Simulation summary

Within r2SCAN, KCuTe in P63/mmc, No. 194 is found to have a unit-cell volume of 171.8 Å³ and a number of formula units Z of 2.